Ca8AsP3I4 (R-3m), Ca vacancy, site 6c at 0 0 0.27 by r2SCAN+rVV10 with HSE06 band edges → ZPL energy for electron capture by the -1 charge state 1.17 eV, E_rel (e⁻ capture at q = -1) 0.34 eV, mean phonon energy Eph for capture of an electron by the -1 charge state 27 meV, lower limit of the Huang-Rhys parameter for electron capture at q = -1 12.5, classical barrier for electron capture by multiphonon emission at a center of charge -1 0.49 eV, vertical emission energy for radiative electron capture by the -1 state 0.82 eV
Bi4V2O11 (P-1), Cl on O's site, site 2i at 0.02 0.76 0.49 by r2SCAN with HSE06 band edges (remark: further charges may be stable) → ZPL (h⁺ capture at q = 0) 2.76 eV, relaxation energy E_rel (hole capture, initial charge 0) 0.72 eV, avg. phonon energy (h⁺ capture at q = 0) 77 meV, classical activation energy for non-radiative capture of a hole by the defect with charge 0 1.45 eV, PL band maximum ħω_max for radiative capture of a VBM hole in charge state 0 2.04 eV, 300 K emission peak width (FWHM) for capture of a VBM hole by the 0 charge state 0.58 eV
AgBi2InS5 (Cmc21), In on Bi's site, site 4a at 0 0.35 0.28 by r2SCAN with HSE06 band edges (remark: further charges may be stable) → ZPL (h⁺ capture at q = -1) 1.04 eV, relaxation energy E_rel (hole capture, initial charge -1) 0.49 eV, avg. phonon energy (h⁺ capture at q = -1) 19 meV, lower limit on the Huang–Rhys factor for hole capture by a center of charge -1 26.1, classical activation energy for non-radiative capture of a hole by the defect with charge -1 0.16 eV, PL band maximum ħω_max for radiative capture of a VBM hole in charge state -1 0.55 eV
orthorhombic AlBa3F9 (Pnma), point defect Y_Ba, 4c site (0.17, 0.25, 0.54) by r2SCAN with HSE06 band edges (remark: further charges may be stable) → ZPL (h⁺ capture at q = -1) 8.03 eV, relaxation energy E_rel (hole capture, initial charge -1) 1.80 eV, PL band maximum ħω_max for radiative capture of a VBM hole in charge state -1 6.23 eV, 300 K emission peak width (FWHM) for capture of a VBM hole by the -1 charge state 0.75 eV
orthorhombic AsCa3N, point defect O_As by r2SCAN with HSE06 band edges → ZPL (h⁺ capture at q = 0) 1.12 eV, relaxation energy E_rel (hole capture, initial charge 0) 0.63 eV, avg. phonon energy (h⁺ capture at q = 0) 34 meV, lower limit on the Huang–Rhys factor for hole capture by a center of charge 0 18.6, classical activation energy for non-radiative capture of a hole by the defect with charge 0 0.09 eV, PL band maximum ħω_max for radiative capture of a VBM hole in charge state 0 0.49 eV
trigonal indium tellurate (P321), point defect N_O, on the 6g position, fractional coordinates 0.09, 0.21, 0.22 by r2SCAN with HSE06 band edges → ZPL (h⁺ capture at q = -1) 2.53 eV, relaxation energy E_rel (hole capture, initial charge -1) 1.08 eV, avg. phonon energy (h⁺ capture at q = -1) 49 meV, lower limit on the Huang–Rhys factor for hole capture by a center of charge -1 21.9, classical activation energy for non-radiative capture of a hole by the defect with charge -1 0.48 eV, PL band maximum ħω_max for radiative capture of a VBM hole in charge state -1 1.45 eV
orthorhombic HgS3Zn2 (Fdd2), point defect S_i by r2SCAN with HSE06 band edges → ZPL energy for electron capture by the +1 charge state 1.51 eV, E_rel (e⁻ capture at q = +1) 0.56 eV, vertical emission energy for radiative electron capture by the +1 state 0.96 eV, 300 K emission peak width (FWHM) for capture of a CBM electron by the +1 charge state 0.42 eV
orthorhombic GeO8Y4 (Pnma), point defect V_Ge by r2SCAN with HSE06 band edges → ZPL energy for electron capture by the -3 charge state 2.63 eV, E_rel (e⁻ capture at q = -3) 1.04 eV, mean phonon energy Eph for capture of an electron by the -3 charge state 53 meV, classical barrier for electron capture by multiphonon emission at a center of charge -3 0.60 eV, vertical emission energy for radiative electron capture by the -3 state 1.59 eV, 300 K emission peak width (FWHM) for capture of a CBM electron by the -3 charge state 0.63 eV
hexagonal In3O4P (P6_3), point defect H_i by r2SCAN with HSE06 band edges → ZPL (h⁺ capture at q = 0) 0.64 eV, relaxation energy E_rel (hole capture, initial charge 0) 0.72 eV
Bi3(TeO6)(BO3) (P63), Co on Te's site by r2SCAN with HSE06 band edges (remark: further charges may be stable) → ZPL (h⁺ capture at q = -3) 2.05 eV, relaxation energy E_rel (hole capture, initial charge -3) 0.60 eV, avg. phonon energy (h⁺ capture at q = -3) 55 meV, lower limit on the Huang–Rhys factor for hole capture by a center of charge -3 10.9, PL band maximum ħω_max for radiative capture of a VBM hole in charge state -3 1.45 eV
tetragonal scheelite BiVO4 (I41/a), Pb on Bi's site by r2SCAN with HSE06 band edges → ZPL energy for electron capture by the 0 charge state 2.50 eV, E_rel (e⁻ capture at q = 0) 0.60 eV, mean phonon energy Eph for capture of an electron by the 0 charge state 64 meV, lower limit of the Huang-Rhys parameter for electron capture at q = 0 9.4, classical barrier for electron capture by multiphonon emission at a center of charge 0 1.51 eV, vertical emission energy for radiative electron capture by the 0 state 1.90 eV
PbCl2-type barium difluoride, point defect F_i by r2SCAN with HSE06 band edges → ZPL energy for electron capture by the 0 charge state 6.87 eV, E_rel (e⁻ capture at q = 0) 2.71 eV, mean phonon energy Eph for capture of an electron by the 0 charge state 45 meV, classical barrier for electron capture by multiphonon emission at a center of charge 0 1.60 eV, vertical emission energy for radiative electron capture by the 0 state 4.16 eV, 300 K emission peak width (FWHM) for capture of a CBM electron by the 0 charge state 0.98 eV
Mg8B5N10I (Imma), I on N's site, site 16j at 0.14 0.12 0.1 by r2SCAN with HSE06 band edges (remark: further charges may be stable) → ZPL energy for electron capture by the +2 charge state 2.63 eV, E_rel (e⁻ capture at q = +2) 1.96 eV, mean phonon energy Eph for capture of an electron by the +2 charge state 49 meV, classical barrier for electron capture by multiphonon emission at a center of charge +2 0.06 eV
monoclinic Ac2Cs2Se6Zr (C2/m), point defect Hf_Ac by r2SCAN+rVV10 with HSE06 band edges (remark: further charges may be stable) → ZPL (h⁺ capture at q = 0) 2.32 eV, relaxation energy E_rel (hole capture, initial charge 0) 0.29 eV, avg. phonon energy (h⁺ capture at q = 0) 20 meV, lower limit on the Huang–Rhys factor for hole capture by a center of charge 0 14.2, classical activation energy for non-radiative capture of a hole by the defect with charge 0 3.54 eV, PL band maximum ħω_max for radiative capture of a VBM hole in charge state 0 2.03 eV
titanite-type CaGe2O5 (C2/c), point defect Li_Ca by r2SCAN with HSE06 band edges (remark: further charges may be stable) → ZPL energy for electron capture by the 0 charge state 3.23 eV, E_rel (e⁻ capture at q = 0) 1.20 eV, mean phonon energy Eph for capture of an electron by the 0 charge state 60 meV, lower limit of the Huang-Rhys parameter for electron capture at q = 0 19.8, classical barrier for electron capture by multiphonon emission at a center of charge 0 0.86 eV, vertical emission energy for radiative electron capture by the 0 state 2.03 eV
pyrochlore Y2Ge2O7 (Fd-3m), interstitial O by r2SCAN with HSE06 band edges → ZPL (h⁺ capture at q = -1) 2.76 eV, relaxation energy E_rel (hole capture, initial charge -1) 1.82 eV, avg. phonon energy (h⁺ capture at q = -1) 42 meV, lower limit on the Huang–Rhys factor for hole capture by a center of charge -1 43.6, classical activation energy for non-radiative capture of a hole by the defect with charge -1 0.12 eV, PL band maximum ħω_max for radiative capture of a VBM hole in charge state -1 0.94 eV
monoclinic BaO3Sn2 (C2/c), point defect Co_Sn by r2SCAN with HSE06 band edges (remark: further charges may be stable) → ZPL (h⁺ capture at q = -1) 1.43 eV, relaxation energy E_rel (hole capture, initial charge -1) 0.61 eV, avg. phonon energy (h⁺ capture at q = -1) 49 meV, lower limit on the Huang–Rhys factor for hole capture by a center of charge -1 12.5, classical activation energy for non-radiative capture of a hole by the defect with charge -1 0.28 eV, PL band maximum ħω_max for radiative capture of a VBM hole in charge state -1 0.83 eV
zincblende magnesium sulphide, point defect V_S by r2SCAN with HSE06 band edges → ZPL energy for electron capture by the +2 charge state 2.29 eV, E_rel (e⁻ capture at q = +2) 1.13 eV, mean phonon energy Eph for capture of an electron by the +2 charge state 22 meV, lower limit of the Huang-Rhys parameter for electron capture at q = +2 50.2, classical barrier for electron capture by multiphonon emission at a center of charge +2 0.30 eV, vertical emission energy for radiative electron capture by the +2 state 1.16 eV
Y6MoO12 (R-3), C on O's site, site 18f at 0.03 0.22 0.4 by HSE06 → ZPL (h⁺ capture at q = +3) 2.66 eV, relaxation energy E_rel (hole capture, initial charge +3) 0.93 eV, avg. phonon energy (h⁺ capture at q = +3) 74 meV, lower limit on the Huang–Rhys factor for hole capture by a center of charge +3 12.6, classical activation energy for non-radiative capture of a hole by the defect with charge +3 0.80 eV, PL band maximum ħω_max for radiative capture of a VBM hole in charge state +3 1.72 eV
orthorhombic BBa2FN2 (Pnma), point defect F_N, 4c site (0.31, 0.25, 0.74) by r2SCAN with HSE06 band edges → ZPL energy for electron capture by the +2 charge state 2.58 eV, E_rel (e⁻ capture at q = +2) 1.87 eV, mean phonon energy Eph for capture of an electron by the +2 charge state 29 meV, lower limit of the Huang-Rhys parameter for electron capture at q = +2 65.3
baddeleyite (zirconium oxide), point defect Ce_Zr by r2SCAN with HSE06 band edges (remark: further charges may be stable) → ZPL (h⁺ capture at q = -1) 3.77 eV, relaxation energy E_rel (hole capture, initial charge -1) 0.82 eV, avg. phonon energy (h⁺ capture at q = -1) 78 meV, lower limit on the Huang–Rhys factor for hole capture by a center of charge -1 10.4, classical activation energy for non-radiative capture of a hole by the defect with charge -1 2.66 eV, PL band maximum ħω_max for radiative capture of a VBM hole in charge state -1 2.95 eV
cubic Ag3NbS4 (P-43m), point defect F_S by r2SCAN+rVV10 with HSE06 band edges → ZPL (h⁺ capture at q = 0) 1.41 eV, relaxation energy E_rel (hole capture, initial charge 0) 0.40 eV, avg. phonon energy (h⁺ capture at q = 0) 29 meV, lower limit on the Huang–Rhys factor for hole capture by a center of charge 0 13.7, classical activation energy for non-radiative capture of a hole by the defect with charge 0 0.64 eV, PL band maximum ħω_max for radiative capture of a VBM hole in charge state 0 1.01 eV
rhombohedral CdN3O6Tl (R3), point defect Cl_O, 9b site (0.0, 0.77, 0.29) by r2SCAN with HSE06 band edges → ZPL (h⁺ capture at q = -1) 2.14 eV, relaxation energy E_rel (hole capture, initial charge -1) 1.28 eV, classical activation energy for non-radiative capture of a hole by the defect with charge -1 0.14 eV
tetragonal AgCu2Se4Ta (P-42m), point defect W_Ta by r2SCAN+rVV10 with HSE06 band edges → ZPL (h⁺ capture at q = 0) 1.28 eV, relaxation energy E_rel (hole capture, initial charge 0) 0.05 eV, PL band maximum ħω_max for radiative capture of a VBM hole in charge state 0 1.23 eV, 300 K emission peak width (FWHM) for capture of a VBM hole by the 0 charge state 0.12 eV